Computed values

When CsMnC₃N₃ (No. 225) (-1.5% uniaxial strain along [111]) is calculated with WC, the net magnetic moment μ is 0.12 μB per atom.
When NaYPuBr6 (P-31c) is calculated with r²SCAN+U, the net magnetic moment μ is 0.67 μB per atom.
We ran DFT-r2SCAN on Zr₂FeIr (No. 123) (spins up-up-down) and found that its net magnetic moment μ is 0.17 μB per atom.
We ran DFT-r2SCAN on SrFe₂P₄ (No. 139) and found that its net magnetic moment μ is 0.00 μB per atom.
We ran DFT-r2SCAN on CuHgZnGaTe₄ (No. 82) and found that its net magnetic moment μ is 0.00 μB per atom.
When Hf₂Fe₃Si₄ (No. 64) is calculated with DFT-r2SCAN, the net magnetic moment μ is 0.44 μB per atom.
When W₂Mo₅Cr (No. 10) is calculated with DFT-r2SCAN, the net magnetic moment μ is 0.00 μB per atom.
We ran r²SCAN+U on CsCu3O2 (P-3m1) and found that its net magnetic moment μ is 0.00 μB per atom.
We ran r²SCAN+U on SrCo2(PO4)2 (P-1) and found that its net magnetic moment μ is 0.00 μB per atom.
When GeSb₂O₅ (No. 36) is calculated with PBE0, the net magnetic moment μ is 0.00 μB per atom.
We ran DFT-r2SCAN on Ca₆Rh₅O₁₅ (No. 155) and found that its net magnetic moment μ is 0.00 μB per atom.
When C₁₄H₂₀MnN₂O₁₀ (No. 2) is calculated with r²SCAN+rVV10, the net magnetic moment μ is 0.11 μB per atom.
When TlScTe₂ (No. 166) is calculated with DFT-r2SCAN, the net magnetic moment μ is 0.00 μB per atom.
We ran DFT-r2SCAN on ZnGaAlO₄ (No. 91) and found that its net magnetic moment μ is 0.00 μB per atom.
We ran DFT-r2SCAN on MgBe₆N₄ (No. 164) and found that its net magnetic moment μ is 0.00 μB per atom.
We ran DFT-PBEsol on NpH₃ (No. 164) (+3.6% biaxial strain in the (0001) plane) and found that its net magnetic moment μ is 0.00 μB per atom.